First-principles data

Crystal	Space group	Case	Functional	Remark	Unpaired electrons (charge +1)	Unpaired electrons (charge 0)	Unpaired electrons (charge -1)	Unpaired electrons (charge -2)	Unpaired electrons (charge -3)
GaTeCl	Pnnm	Ga vacancy	r2SCAN+rVV10 with HSE06 band edges	further charges may be stable	0.00	1	0.00	1	0.00